Simulation summary

1. Al₅BaLa₄ (P4/mmm, #123): r²SCAN electrons per atom (filled shells, Al 3p) 2.0, band centre from the Fermi level (filled shells, Al 3p) -1.39 eV
2. AsBrNa₆O₅ (F4̄3m, #216): r²SCAN electrons per atom (filled shells, Br 4p) 5.7, band centre from the valence band top (filled shells, Br 4p) -2.31 eV
3. F₄GaK (Pnma, #62): r²SCAN electrons per atom (filled shells, K 3p) 6.0, band centre from the valence band top (filled shells, K 3p) -8.81 eV, electrons per atom (filled shells, Ga 4s) 0.4, band centre from the valence band top (filled shells, Ga 4s) -4.94 eV, electrons per atom (filled shells, Ga 4p) 0.6, band centre from the valence band top (filled shells, Ga 4p) -2.85 eV
4. MgPd₂Zn₂Zr (P3̄m1, #164): r²SCAN electrons per atom (filled shells, Zr 4d) 3.3, band centre from the Fermi level (filled shells, Zr 4d) -2.16 eV, electrons per atom (filled shells, Pd 4d) 9.5, band centre from the Fermi level (filled shells, Pd 4d) -3.40 eV, electrons per atom (filled shells, Zn 3d) 10, band centre from the Fermi level (filled shells, Zn 3d) -7.35 eV
5. Ca₂MgNSb (P4/mmm, #123): r²SCAN electrons per atom (filled shells, Sb 5s) 1.8, band centre from the Fermi level (filled shells, Sb 5s) -9.15 eV, electrons per atom (filled shells, Sb 5p) 4.9, band centre from the Fermi level (filled shells, Sb 5p) -2.22 eV, electrons per atom (filled shells, N 2p) 4.9, band centre from the Fermi level (filled shells, N 2p) -2.39 eV
6. Mg₄SSe₃ (R3m, #160): r2SCAN+rVV10 electrons per atom (filled shells, Se 4p) 5.4, band centre from the valence band top (filled shells, Se 4p) -1.36 eV, electrons per atom (filled shells, S 3p) 5.4, band centre from the valence band top (filled shells, S 3p) -1.80 eV
7. GaPd₃Sc₄ (R3̄m, #166): r²SCAN electrons per atom (filled shells, Ga 4p) 2.8, band centre from the Fermi level (filled shells, Ga 4p) -2.31 eV
8. TaNiCuAl (F-43m): r²SCAN electrons per atom (filled shells, Al 3p) 2.7, band centre from the Fermi level (filled shells, Al 3p) -4.13 eV
9. AlIn₂Y₃ (P4/mmm, #123): r²SCAN electrons per atom (filled shells, Y 4d) 2.2, band centre from the Fermi level (filled shells, Y 4d) -2.12 eV, electrons per atom (filled shells, In 5s) 1.2, band centre from the Fermi level (filled shells, In 5s) -6.00 eV, electrons per atom (filled shells, In 5p) 2.2, band centre from the Fermi level (filled shells, In 5p) -2.33 eV
10. CrNb₂S₄Se₂ (Pm, #6): r2SCAN+rVV10 electrons per atom (filled shells, Cr 3d) 4.9, band centre from the Fermi level (filled shells, Cr 3d) -2.30 eV, electrons per atom (filled shells, Nb 4d) 4.0, electrons per atom (filled shells, Se 4p) 4.3, band centre from the Fermi level (filled shells, Se 4p) -3.01 eV, electrons per atom (filled shells, S 3p) 4.4
11. AuPu₂Tc (P4/mmm, #123): r²SCAN electrons per atom (filled shells, Pu 6d) 2.4, band centre from the Fermi level (filled shells, Pu 6d) -2.43 eV, electrons per atom (filled shells, Pu 5f) 5.4, band centre from the Fermi level (filled shells, Pu 5f) -1.00 eV, electrons per atom (filled shells, Tc 4d) 5.9, band centre from the Fermi level (filled shells, Tc 4d) -2.05 eV
12. Ba2Ag15Sn2 (R-3m): r²SCAN electrons per atom (filled shells, Sn 5p) 3.1, band centre from the Fermi level (filled shells, Sn 5p) -3.02 eV
13. InNTiZr (P3̄m1, #164): r²SCAN electrons per atom (filled shells, In 5p) 2.2, band centre from the Fermi level (filled shells, In 5p) -2.93 eV, electrons per atom (filled shells, N 2p) 4.1, band centre from the Fermi level (filled shells, N 2p) -5.47 eV
14. AsK₂O₄Rb (I4̄2m, #121): r²SCAN electrons per atom (filled shells, As 4p) 1.2, band centre from the valence band top (filled shells, As 4p) -3.62 eV, electrons per atom (filled shells, O 2p) 5.1, band centre from the valence band top (filled shells, O 2p) -1.39 eV
15. Ag₆F₁₂Hg (R3̄, #148): r²SCAN electrons per atom (filled shells, Ag 4d) 9.5, band centre from the Fermi level (filled shells, Ag 4d) -2.28 eV, electrons per atom (filled shells, Hg 5d) 9.9, band centre from the Fermi level (filled shells, Hg 5d) -4.80 eV, electrons per atom (filled shells, F 2p) 5.7, band centre from the Fermi level (filled shells, F 2p) -3.94 eV
16. CSb₃Ti₅ (P6₃/mcm, #193): r²SCAN electrons per atom (filled shells, Sb 5p) 3.7, band centre from the Fermi level (filled shells, Sb 5p) -4.22 eV
17. Al₂Ga₉Sr₃ (Immm, #71): r²SCAN electrons per atom (filled shells, Ga 4s) 1.2, band centre from the Fermi level (filled shells, Ga 4s) -6.25 eV, electrons per atom (filled shells, Ga 4p) 2.3, band centre from the Fermi level (filled shells, Ga 4p) -3.14 eV, electrons per atom (filled shells, Al 3p) 2.1, band centre from the Fermi level (filled shells, Al 3p) -3.55 eV
18. AlMnPdRu (F4̄3m, #216): r²SCAN electrons per atom (filled shells, Mn 3d) 5.5, band centre from the Fermi level (filled shells, Mn 3d) -2.92 eV, electrons per atom (filled shells, Ru 4d) 7.7, band centre from the Fermi level (filled shells, Ru 4d) -2.22 eV, electrons per atom (filled shells, Pd 4d) 9.3, band centre from the Fermi level (filled shells, Pd 4d) -3.96 eV
19. SrAl2(PO4)2F2 (P212121): r²SCAN electrons per atom (filled shells, Al 3p) 0.7, band centre from the valence band top (filled shells, Al 3p) -5.16 eV, electrons per atom (filled shells, P 3p) 1.1, band centre from the valence band top (filled shells, P 3p) -5.04 eV, electrons per atom (filled shells, O 2p) 5.1, band centre from the valence band top (filled shells, O 2p) -2.66 eV
20. K₂LaO₆Re (Fm3̄m, #225): r²SCAN electrons per atom (filled shells, Re 5d) 3.7, band centre from the valence band top (filled shells, Re 5d) -4.64 eV, electrons per atom (filled shells, O 2p) 4.8, band centre from the valence band top (filled shells, O 2p) -1.94 eV
21. PtSn₂Zr₆ (P6̄2m, #189): r²SCAN electrons per atom (filled shells, Sn 5p) 3.0, band centre from the Fermi level (filled shells, Sn 5p) -2.59 eV
22. CsO₁₂P₄Pr (P2₁, #4): r²SCAN electrons per atom (filled shells, Cs 5p) 6.0, band centre from the valence band top (filled shells, Cs 5p) -5.59 eV, electrons per atom (filled shells, Pr 5d) 1.1, band centre from the valence band top (filled shells, Pr 5d) -3.45 eV, electrons per atom (filled shells, P 3p) 1.1, band centre from the valence band top (filled shells, P 3p) -5.45 eV
23. C₈H₁₄Cl₂N₂O₂Pd (P1̄, #2): r2SCAN+rVV10 electrons per atom (filled shells, C 2p) 2.7, band centre from the valence band top (filled shells, C 2p) -5.64 eV, electrons per atom (filled shells, O 2p) 4.4, band centre from the valence band top (filled shells, O 2p) -5.39 eV, electrons per atom (filled shells, Cl 3p) 5.5, band centre from the valence band top (filled shells, Cl 3p) -1.79 eV
24. BrCl₄Ta (P1̄, #2): r2SCAN+rVV10 electrons per atom (filled shells, Ta 5d) 3.3, electrons per atom (filled shells, Br 4p) 5.3, band centre from the valence band top (filled shells, Br 4p) -1.58 eV, electrons per atom (filled shells, Cl 3p) 5.3, band centre from the valence band top (filled shells, Cl 3p) -2.06 eV